MnNbSi (Pnma) by DFT-r2SCAN => formation energy -0.61 eV/atom
CdGePAs (Pc) by DFT-r2SCAN => formation energy -0.15 eV/atom
AlY2Ge (Amm2) by DFT-r2SCAN => formation energy -0.80 eV/atom
thallium bismuth telluride (R-3m) by BLYP => formation energy -0.33 eV/atom
FeRh2Cu (Fm-3m) by DFT-r2SCAN => formation energy -0.09 eV/atom
Co4Ir2MoNb (Pm), superlattice with a 1 + 1 repeat by DFT-PBEsol => formation energy -0.26 eV/atom
Al2PNbO8 (Cmmm) by DFT-r2SCAN => formation energy -2.72 eV/atom
PbCdSr4P2As2 (Pm) by SCAN (remark: doubtful: it includes the strain energy of another functional's geometry) => formation energy -0.95 eV/atom